DFT results

compound, space group, theory, result
GeSi4, No. 119, MS1, unit cell volume 412.8 Å³; number of formula units Z 4
TaVMoIr, F-43m, HSE06, unit cell volume 239.6 Å³; number of atoms in the cell 16
ZnCuP, No. 216, PET-OMat-S (machine-learned potential), unit cell volume (Z = 4) 182.6 Å³
ReTiS3Se, No. 156, PBE+D3(BJ), unit cell volume 110.4 Å³; number of formula units Z 1
cubic antiperovskite Mg3PN, -, r2SCAN, unit cell volume 71.55 Å³; number of formula units Z 1
Zn4SI6, No. 146, r²SCAN+rVV10, unit cell volume (hexagonal axes) 1049 Å³; number of atoms in the cell 33
CrNb2Ba3O9, No. 164, PBE+U, unit cell volume (15 atoms) 206.8 Å³
Au2LaBa, No. 225, PBE, unit cell volume 469.3 Å³; number of atoms in the cell 16
CrKSe2, No. 166, PET-OMat-S (machine-learned potential), unit cell volume (hexagonal axes) 287.6 Å³; number of atoms in the cell 12
GaSbS3, No. 36, HSE06+D3, unit cell volume 423.0 Å³; number of atoms in the cell 20
W2CuErO8, No. 13, r2SCAN, unit cell volume (24 atoms) 288.0 Å³
Sc6Pb2S, P-3m1, PBEsol, unit cell volume (9 atoms) 195.8 Å³
cubic ReO3, Pm-3m, r2SCAN, unit cell volume 52.56 Å³; number of formula units Z 1
NiNd2BaO5, No. 71, r²SCAN+rVV10, unit cell volume 263.2 Å³; number of formula units Z 2
SiGe3O8, No. 5, PBEsol, unit cell volume 353.7 Å³; number of atoms in the cell 24
SnNi2Mg, No. 225, PBE, unit cell volume 236.2 Å³; number of atoms in the cell 16